* SbO(AsO$_{4}$) [P4$_{1}$2$_{1}$2], substitutional fluorine impurity at the oxygen site (FO): the study of a defect in HSE06 (with r²SCAN's lattice and size correction) HSE06 donor transition level of the dopant below the conduction-band minimum 1.18 eV, HSE06 acceptor ionisation energy of the defect, measured from the top of the valence band 2.86 eV, deepest defect level from the nearest band edge (HSE06) 1.18 eV